Cu$_{2}$ZnSnSe$_{2}$S$_{2}$ in Fmm2 was studied in DFT (r2SCAN), where its principal component of the electric field gradient at the sulfur site equals 10.1 ×10²¹ V/m², its η of the EFG at S equals 0.21, its magnitude of e²qQ/h at the S site equals 16.9 MHz and its highest nuclear quadrupole resonance frequency of sulfur equals 8.52 MHz.
Within hybrid DFT (HSE06), Ga$_{2}$Al$_{2}$N$_{3}$P in P3m1 (+1.6% biaxial strain in the (0001) plane) is found to have a density of states within about 0.2 eV of the Fermi energy of 0.016 states/eV per atom, a strain energy E$_{s}$ of 6.583 meV per atom and a ⟨σ$_{∥}$⟩ (tension positive) of 5.061 GPa.